[EAM (force field)] Pt-Pd-Cu compound PtPd2Cu9 (P4/mmm, tetragonal): cell volume (12 atoms) = 148.3 Å³
[PBEsol+D3(BJ)] sulphur (Pm-3m, cubic): volume of the conventional unit cell (1 atom) = 15.91 Å³, volume per atom = 15.91 Å³
[PBEsol] Li2AgSb (Amm2): volume of the conventional unit cell (Z = 2) = 189.2 Å³
[PBE0] Ag2CdGeTe4 (I-42m, tetragonal): cell volume (Z = 2) = 517.4 Å³, volume per atom = 32.34 Å³
[r2SCAN] calcium zinc manganese oxide Ca3ZnMnO6 (R-3c, rhombohedral): unit-cell volume (hexagonal axes) = 760.3 Å³, number of atoms in the cell = 66
[PBEsol] CdIn2GeO6 (R-3): cell volume V (hexagonal axes) = 364.9 Å³, number of atoms in the cell = 30
[r2SCAN] Rh2In2Sn (P-3m1): volume of the conventional unit cell (Z = 1) = 95.65 Å³
[r2SCAN] beryllium cobalt oxide BeCo2O4 (Fd-3m, cubic): cell volume = 450.8 Å³, number of formula units Z = 8